Within GGA-PBEsol, Sc₃Pd (Immm, #71) is found to have a unit cell volume (8 atoms) of 162.2 Å³.

NaLiAl₂Se₄ (I4̄, #82) was studied in DFT-LDA, where its volume of the conventional unit cell equals 381.8 Å³ and its number of formula units Z equals 2.

Within SevenNet-l3i5 (machine-learned potential), Zn2CoNi (C2/m) is found to have a unit cell volume of 98.01 Å³ and a number of formula units Z of 2.

vesignieite BaH₂Cu₃V₂O₁₀ (C2/m, #12) was studied in PET-MAD-S 1.6 (machine-learned potential), where its unit-cell volume (36 atoms) equals 419.8 Å³.

Within GGA-PBE, Ti3VO8 (Cm) is found to have a volume of the unit cell (Z = 2) of 290.3 Å³.

Mg₂GaBiO₆ (R3, #146) was studied in TPSSh, where its unit cell volume (hexagonal axes, Z = 3) equals 330.6 Å³.

WMnB (Pmma, #51) was studied in r²SCAN, where its conventional cell volume (18 atoms) equals 191.3 Å³.

Within GGA-PBEsol, Au₉In₃Bi₂Sb (R3, #146) is found to have a unit cell volume (hexagonal axes) of 997.2 Å³, a number of formula units Z of 3 and a volume per atom of 22.16 Å³.

Within rev-vdW-DF2, PbZnBiI (P6̄m2, #187) is found to have a cell volume V (Z = 2) of 279.3 Å³.

Within r²SCAN, Ca₂HfIr₄Ge₃ (P4̄m2, #115) is found to have a cell volume of 186.8 Å³, a number of atoms in the cell of 10 and a volume per atom of 18.68 Å³.

AuSbI₃Br (P1, #1) was studied in r²SCAN, where its volume of the conventional unit cell equals 245.7 Å³ and its number of formula units Z equals 1.

Pb₂SnBr₆ (R3̄m, #166) was studied in rVV10, where its cell volume (hexagonal axes, 27 atoms) equals 951.6 Å³.

CdZnP4 (Pc) was studied in HSEsol, where its conventional cell volume equals 511.0 Å³ and its number of atoms in the cell equals 24.

Within GGA-PBEsol, RbK₄AuP₂ (R3̄m, #166) is found to have a volume of the unit cell (hexagonal axes) of 717.1 Å³, a number of formula units Z of 3 and a volume per atom of 29.88 Å³.

Mg₂AsI₆F (P1̄, #2) was studied in HSE, where its unit-cell volume (Z = 2) equals 753.6 Å³ and its volume per atom equals 37.68 Å³.

Pu₃Au₄Al₂ (C2/m, #12) was studied in r²SCAN, where its unit-cell volume (18 atoms) equals 396.9 Å³ and its volume per atom equals 22.05 Å³.